DFT results

## UTa4N5 (No. 166)
r²SCAN results
remark: the magnetic order is undecided
magnetic moment per formula unit: 1.94 μB

## Na3VPt4 (I-43m)
PBE results
net magnetic moment: 0.00 μB per formula unit

## MgGaAlTe4 (I-4)
r²SCAN results
magnetic moment per formula unit: 0.00 μB

## RbAu(IO3)4 (No. 5)
r2SCAN+rVV10 results
net magnetic moment: 0.00 μB/formula unit

## perovskite-type LuRh3B
PBE results
total spin moment: 0.00 μB per formula unit

## CoNi3 (No. 59)
r²SCAN results
total magnetic moment: 4.1 μB per formula unit

## Co3In (No. 221)
r²SCAN results
total spin moment per formula unit: 5.08 μB

## Rb3NpF6 (C2)
r²SCAN results
magnetic moment per formula unit: 4.0 μB

## Be2SiO4 (No. 62)
r²SCAN results
total magnetic moment per formula unit: 0.00 μB

## Ca2CuFeO3Se (No. 129)
PBEsol results
remark: other calculations of this phase find no net moment
total magnetization: 4.19 μB per formula unit

## HoRuAsO (P4/nmm)
r²SCAN results
remark: 4f moments left out
magnetic moment per formula unit: 0.00 μB

## CrAu3 (No. 221)
PBEsol results
total spin moment per formula unit: 4.55 μB

## Ta2MoRe (No. 225)
PBEsol results
total magnetic moment: 0.00 μB/formula unit

## Y2MnPd3Si4 (No. 115)
r²SCAN results
total magnetization: 0.00 μB per formula unit

## Pd4Pt4Ag (No. 139)
r²SCAN results
magnetic moment per formula unit: 0.00 μB

## SrAg2SiSe4 (No. 23)
r2SCAN+rVV10 results
net magnetisation per formula unit: 0.00 Bohr magnetons

## LaCo2GeP (No. 107)
PBEsol results
magnetic moment per formula unit: 1.23 μB

## Hf5CuTe2 (No. 140)
r2SCAN+rVV10 results
net moment per formula unit: 0.00 μB

## RbMnBr4 (No. 15)
r2SCAN+U+rVV10 results
magnetic moment: 4.00 μB per formula unit

## CrCl3 (No. 167)
r²SCAN results
magnetic moment per formula unit: 0.00 μB

## HfRuGe (No. 189)
PBE results
total spin moment: 0.00 μB per formula unit

## CaRuO2Te (No. 123)
PBE results
remark: doubtful; another spin order may be lower
magnetic moment: 0.56 μB/formula unit

## CsCl-type GdCd (Pm-3m)
r²SCAN results
magnetic moment: 7.9 μB per formula unit

## ZnGa2SnP4 (No. 82)
r²SCAN results
net moment per formula unit: 0.00 μB